With r²SCAN, we obtain for K2O6BrCl (R3m) an εs of 5.9.
Calculations on In2GeSiO7 (Cm) with PBE yield an εs of 11.0.
Calculations on Mg2CdZnS4 (I-42m) (+2.4% (001) biaxial strain, out-of-plane dimension fixed) with PBE yield an εs of 8.8.
With r²SCAN, we obtain for BaNdGaO4 (P2_12_12_1) an εs of 18.3.
Calculations on MgZnSiS4 (Imma) with PBEsol (remark: doubtful) yield an εs of 14.3.
Calculations on Ac2BeO4 (P2_1/c) with r²SCAN yield an εs of 35.5.
With r²SCAN+rVV10, we obtain for Ba2HfTe2Se2 (I4/mmm) an εs of 30.9.
Calculations on Zn5S4Se (Cm) with PBEsol yield an εs of 9.3.